Calculated properties

Calculations on K2NdP2S7 (space group P2_1/c, monoclinic) with r2SCAN+rVV10 yield an elastic constant (C44) of 13.2 GPa, an elastic constant (C55) of 21.1 GPa, an elastic constant (C66) of 7.3 GPa, an elastic constant (C15) of 7.5 GPa, an elastic constant (C25) of 5.1 GPa and an elastic constant (C35) of 11.2 GPa. Calculations on NbIr7 (space group Fm-3m, cubic) with DFT (r2SCAN) yield an elastic constant (C11) of 582 GPa, an elastic constant (C12) of 240 GPa and an elastic constant (C44) of 271 GPa. Calculations on ScCoGa4 (space group Cmcm, orthorhombic) with DFT (r2SCAN) yield an elastic constant (C11) of 178 GPa, an elastic constant (C12) of 56.0 GPa, an elastic constant (C13) of 87.6 GPa, an elastic constant (C22) of 197 GPa, an elastic constant (C23) of 82.2 GPa and an elastic constant (C33) of 135 GPa. With DFT (r2SCAN), we obtain for Al2SeO6 (space group Pnnm, orthorhombic) an elastic constant (C44) of 138 GPa, an elastic constant (C55) of 120 GPa and an elastic constant (C66) of 100 GPa. Calculations on C20H32Ag2N6O6P2 (space group P-1) with r2SCAN+rVV10 yield an elastic constant (C45) of 1.5 GPa, an elastic constant (C46) of 1.0 GPa and an elastic constant (C56) of 2.9 GPa. With r2SCAN+rVV10, we obtain for BaYAuTeSe2 (space group Cmcm) (remark: elastically unstable) an elastic constant (C44) of -16.2 GPa, an elastic constant (C55) of 22.0 GPa and an elastic constant (C66) of 32.3 GPa. With r2SCAN+rVV10, we obtain for Cs2Se3 (space group Cmc21) an elastic constant (C11) of 22.8 GPa, an elastic constant (C12) of 13.6 GPa, an elastic constant (C13) of 8.3 GPa, an elastic constant (C22) of 25.7 GPa, an elastic constant (C23) of 9.9 GPa and an elastic constant (C33) of 20.9 GPa. With DFT (r2SCAN), we obtain for Ti2NbB4 (space group Immm, orthorhombic) an elastic constant (C44) of 229 GPa, an elastic constant (C55) of 227 GPa and an elastic constant (C66) of 267 GPa.